DFT results

rhombohedral AlIn3S6 (space group R3) / DFT (PBEsol) / volume of the conventional unit cell (hexagonal axes) 618.8 Å³ / number of formula units Z 3